MS2 predicts that orthorhombic Zn<sub>2</sub>BaSiGe [Imm2, #44] has a volume of the conventional unit cell of 208.0 Å³ and a number of formula units Z of 2. BLYP gives tetragonal ZnNa<sub>2</sub>F<sub>4</sub> [I4/mmm, #139] a volume of the unit cell (Z = 2) of 200.0 Å³.